Computed values

We ran r²SCAN+rVV10 on a (110) slab of Ag2BeSiTe4 (I-4, no. 82) (top layer Te, then AgSi and, on the other side, top layer Te, then AgBe) and found that its γ_avg is 0.52 J/m² and its directionally averaged mean tensile surface stress f is 0.9 N/m. We ran r2SCAN on a (100) slab of LiCo2Ge (Fm-3m, no. 225) (top layer LiGe, then 2 Co and, on the other side, top layer 2 Co, then LiGe) and found that its γ_avg is 1.62 J/m² and its directionally averaged mean tensile surface stress f is 2.7 N/m. We ran r2SCAN on the (100) surface of A15 V3Au (Pm-3n) (ending in V2Au over V and, on the other side, ending in V over V2Au) and found that its γ_avg is 2.35 J/m² and its directionally averaged mean tensile surface stress f is 1.0 N/m. When the (100) surface of Ni2TaGa (Fm-3m) (ending in 2 Ni over TaGa and, on the other side, ending in TaGa over 2 Ni) is calculated with r2SCAN, the γ_avg is 2.58 J/m² and the directionally averaged mean tensile surface stress f is 3.6 N/m. When a (10-11) slab of SnTaS2 (P63/mmc, no. 194) (top layer a half layer of S, then Sn and, on the other side, top layer a half layer of S, then S and Ta) is calculated with r2SCAN, the γ_avg is 0.92 J/m² and the directionally averaged mean tensile surface stress f is 0.2 N/m. We ran r2SCAN on a (010) slab of NbW4Mo3 (Pmmm, no. 47) (top layer NbW2Mo, then W2Mo2 and, on the other side, top layer W2Mo2, then NbW2Mo) and found that its γ_avg is 3.19 J/m² and its directionally averaged mean tensile surface stress f is 3.7 N/m. We ran r2SCAN on a (110) slab of BeGeAsP (Cc, no. 9) (top layer Be, then P and, on the other side, top layer As, then Be) and found that its γ_avg is 1.21 J/m² and its directionally averaged mean tensile surface stress f is 1.4 N/m. When a (0001) slab of hP16-tungsten triboride (top layer a half layer of W, then 3 B) is calculated with r2SCAN, the γ_avg is 4.08 J/m² and the directionally averaged mean tensile surface stress f is -0.7 N/m.